Simulation summary

- PbTe5O11 (space group C2/c): r²SCAN field gradient Vzz (Pb) 12.0 ×10²¹ V/m², field gradient's asymmetry (Pb) 0.44
- RbZnInO3 (space group P21/m): r²SCAN nearest neighbours (Zn–O) 1.93 Å, nearest neighbours (In–O) 2.12 Å, nearest neighbours (Rb–O) 2.90 Å
- V4Nb2Si3C3 (space group #15): r²SCAN colour CIELAB (L*) 76, colour CIELAB (a*) -1, colour CIELAB (b*) 5, colour CIELAB (C*) 6
- NbFeCo2 intermetallic (space group #123): r²SCAN formation energy 0.0 eV/atom
- Y2Pt4CuP3 (space group P-4m2): r²SCAN theoretical band gap with spin-orbit coupling 0.00 eV
- NbVAl2 intermetallic (space group #123): r²SCAN net magnetic moment 0.0 μB/atom
- Pt5Cu2Sn intermetallic (space group #55): r²SCAN interband ε2 (3 eV) 11, interband ε2 (5 eV) 6.0
- Y2AgGa8 intermetallic (space group #123): r²SCAN states at the Fermi level per eV per atom of its element (Y 4d) 0.41, states at the Fermi level per eV per atom of its element (Ag 4d) 0.087, states at the Fermi level per eV per atom of its element (Ga 4s) 0.091, states at the Fermi level per eV per atom of its element (Ga 4p) 0.24
- MgLa2SiO6 (space group #148), temperature: 300, grain: 20: Boltzmann equation in PET-MAD, on a structure that the potential relaxed and DFT didn't mean lattice thermal conductivity in grains of 20 nm at 300 K by the Boltzmann equation in a learned potential 3.84 W/(m K)
- sulfur (space group #58): r2SCAN+D4 bulk modulus 10 GPa; vs experiment: S (orthorhombic, Fddd): bulk modulus 7.61 GPa
- SrAs2O6 (space group P63/mcm): r²SCAN shear modulus 63 GPa, Young's modulus 161 GPa
- CuAu-type copper indium sulfide, substitutional Bi impurity at the S site (Bi(S)), substitution level 1/16: PBEsol (remark: doubtful: the moment doesn't fit the electron count, so bands are partly filled on this k-mesh) theoretical gap between filled and empty levels 0.000 eV